First-principles data

Q: What does r2SCAN+U give for triclinic magnesium indium vanadium oxide MgIn2VO6 in P1, No. 1 (at 600 kelvin)?
A: The κ_L along a in a single 100 nm grain is 2.9 W/m-K, the lattice thermal conductivity along the b axis within a single 100 nm grain is 2.8 W/m-K and the c-axis lattice thermal conductivity of a single 100 nm grain is 2.8 W/m-K.

Task: estimate the r2SCAN result for tetragonal Sr3CoON2 in P4/mmm, No. 123 (at 600 kelvin).
Answer: κ_L along a in a single 100 nm grain 2.1 W/m-K, lattice thermal conductivity along the b axis within a single 100 nm grain 2.1 W/m-K and c-axis lattice thermal conductivity of a single 100 nm grain 2.4 W/m-K

Q: What does r2SCAN+U give for calcite-type FeBO3 in R-3c (at 600 K)?
A: The κ_L along a in a single 100 nm grain is 6.8 W/m-K, the lattice thermal conductivity along the b axis within a single 100 nm grain is 6.8 W/m-K and the c-axis lattice thermal conductivity of a single 100 nm grain is 5.7 W/m-K.

Task: estimate the r2SCAN+rVV10 result for tetragonal zinc tin selenide Zn2SnSe4 in I-42m, No. 121 (at 600 kelvin).
Answer: κ_L along a in a single 100 nm grain 1.6 W/m-K, lattice thermal conductivity along the b axis within a single 100 nm grain 1.6 W/m-K and c-axis lattice thermal conductivity of a single 100 nm grain 2.3 W/m-K

Q: What does r2SCAN+rVV10 give for trigonal magnesium zinc telluride MgZnTe2 in P3m1, No. 156 (at 300 kelvin)?
A: The κ_L along a in a single 100 nm grain is 5.0 W/m-K, the lattice thermal conductivity along the b axis within a single 100 nm grain is 5.0 W/m-K and the c-axis lattice thermal conductivity of a single 100 nm grain is 3.8 W/m-K.

Q: What does r2SCAN+U give for orthorhombic cobalt palladium platinum oxide CoPdPt2O6 in Cmmm, No. 65 (at 300 kelvin)?
A: The κ_L along a in a single 100 nm grain is 10 W/m-K, the lattice thermal conductivity along the b axis within a single 100 nm grain is 9.2 W/m-K and the c-axis lattice thermal conductivity of a single 100 nm grain is 20 W/m-K.

Task: estimate the r2SCAN result for rhombohedral Ba7Pd(BO3)6 in R-3, No. 148 (at 300 kelvin).
Answer: κ_L along a in a single 100 nm grain 1.1 W/m-K, lattice thermal conductivity along the b axis within a single 100 nm grain 1.1 W/m-K and c-axis lattice thermal conductivity of a single 100 nm grain 1.2 W/m-K

Q: What does r2SCAN+rVV10 give for rhombohedral NiMnTeS in R3m, No. 160 (at 300 kelvin) (remark: metallic, and in good metals electrons carry most of the heat; the lattice part leaves out scattering by electrons, so may be too high)?
A: The κ_L along a in a single 100 nm grain is 3.1 W/m-K, the lattice thermal conductivity along the b axis within a single 100 nm grain is 3.1 W/m-K and the c-axis lattice thermal conductivity of a single 100 nm grain is 0.72 W/m-K.

Task: estimate the r2SCAN+rVV10 result for Cs2PdSb2 in Cmcm (at 300 K).
Answer: κ_L along a in a single 100 nm grain 0.29 W/m-K, lattice thermal conductivity along the b axis within a single 100 nm grain 0.22 W/m-K and c-axis lattice thermal conductivity of a single 100 nm grain 0.48 W/m-K

Q: What does r2SCAN give for orthorhombic thallium strontium oxide Tl2SrO4 in Pnma, No. 62 (at 300 kelvin)?
A: The κ_L along a in a single 100 nm grain is 1.6 W/m-K, the lattice thermal conductivity along the b axis within a single 100 nm grain is 3.2 W/m-K and the c-axis lattice thermal conductivity of a single 100 nm grain is 1.6 W/m-K.

Task: estimate the r2SCAN result for ScAlCO in R-3m (at 600 K).
Answer: κ_L along a in a single 100 nm grain 6.4 W/m-K, lattice thermal conductivity along the b axis within a single 100 nm grain 6.4 W/m-K and c-axis lattice thermal conductivity of a single 100 nm grain 4.1 W/m-K

Task: estimate the r2SCAN result for BaTa2O6 in P-31m (at 300 K).
Answer: κ_L along a in a single 100 nm grain 3.3 W/m-K, lattice thermal conductivity along the b axis within a single 100 nm grain 3.3 W/m-K and c-axis lattice thermal conductivity of a single 100 nm grain 1.4 W/m-K

Q: What does r2SCAN+rVV10 give for tetragonal barium gallium selenide BaGa2Se4 in I422, No. 97 (at 600 kelvin)?
A: The κ_L along a in a single 100 nm grain is 0.62 W/m-K, the lattice thermal conductivity along the b axis within a single 100 nm grain is 0.62 W/m-K and the c-axis lattice thermal conductivity of a single 100 nm grain is 2.2 W/m-K.

Task: estimate the r2SCAN result for MgGaAlS4 in I-4 (at 600 K).
Answer: κ_L along a in a single 100 nm grain 3.0 W/m-K, lattice thermal conductivity along the b axis within a single 100 nm grain 3.0 W/m-K and c-axis lattice thermal conductivity of a single 100 nm grain 4.3 W/m-K

Task: estimate the r2SCAN+rVV10 result for rhombohedral Mn3PSe8 in R-3m, No. 166 (at 300 kelvin).
Answer: κ_L along a in a single 100 nm grain 12 W/m-K, lattice thermal conductivity along the b axis within a single 100 nm grain 12 W/m-K and c-axis lattice thermal conductivity of a single 100 nm grain 0.91 W/m-K

Task: estimate the r2SCAN result for orthorhombic Ba-Ca-Sn compound Ba3CaSn2 in Ibam, No. 72 (at 300 kelvin).
Answer: κ_L along a in a single 100 nm grain 0.60 W/m-K, lattice thermal conductivity along the b axis within a single 100 nm grain 0.66 W/m-K and c-axis lattice thermal conductivity of a single 100 nm grain 0.92 W/m-K